compound  space group  functional  DOS(EF) [per eV per atom]
lanthanum bismuth nitride (La₂BiN)  P4/nmm  r2SCAN+rVV10  0.063
intermetallic MgHfIrGa  F4̄3m  r²SCAN  0.42
Ag₂ZnSnTe₃S  Cm  r2SCAN+rVV10  0.006
scandium magnesium oxide (Sc₃MgO)  Cmcm  r²SCAN  0.65